First-principles data

crystal  symmetry  system  theory  remark  result
Hf3Zn3N  Fd-3m, #227  single copper impurity atom  r²SCAN  it replaces Zn  solution energy at the solubility limit -0.08 eV; change in volume on solute incorporation -2.1 Å³ per solute atom
BeAl2SnAs4  I-42m, #121  interstitial H (H_i)  r²SCAN+rVV10  -  relaxation volume Ω_rel of an interstitial hydrogen atom 6.5 Å3; change in total magnetic moment of the cell on adding one H atom 0.00 μB
ZrFe2P2  P-3m1, #164  -  r²SCAN  -  ωp 2.60 eV; Fermi-surface rms average of vF 2.47 ×10⁵ m/s; ρ0 × λ 19.1 ×10⁻¹⁶ Ω m²; minimum plasma frequency 2.53 eV; plasma frequency along the direction where it is highest 2.72 eV; electrical resistivity times electron mean free path (ρ·λ) for transport along the best axis 17.7 ×10⁻¹⁶ Ω m²
SiBiSe3  P-31m  -  rVV10  -  second-order elastic constant C13 12.64 GPa; second-order elastic constant C33 32.43 GPa; second-order elastic constant C44 7.30 GPa; Poisson's ratio νH in the Hill approximation 0.304
Cs2MoOS3  Pnma, #62  -  r²SCAN+rVV10  -  mean Cs Bader volume 36.7 Å3; mean Mo Bader volume 13.8 Å3; mean O Bader volume 20.5 Å3; mean S Bader volume 34.8 Å3
AcPb3  Pm-3m, #221  spin-orbit: if heavy  Eliashberg theory (on r²SCAN's linear response, with PBEsol's spin-orbit correction)  -  superconducting transition temperature from isotropic Eliashberg theory 7.0 K; anisotropic Eliashberg Tc (r2SCAN, with any spin-orbit correction) 7.1 K; λe-ph 1.49; logarithmic average phonon frequency ω_log in r2SCAN, including any spin-orbit correction 5.5 meV; electronic heat capacity coefficient calculated with r2SCAN, after any correction for spin-orbit interaction 21.82 mJ/(mol K²); clean-limit London penetration depth (r2SCAN, with any spin-orbit correction) 64 nm
beta-BaZrF6  -  interstitial H (H_i)  DD-RSH-CAM  -  transition level (-1/+1) above Ev 8.77 eV; transition level (-1/+1) below Ec 3.70 eV
Cu2PdSn  Pmmn  -  r²SCAN  -  DOS(EF) (with SOC) 0.35 per eV per atom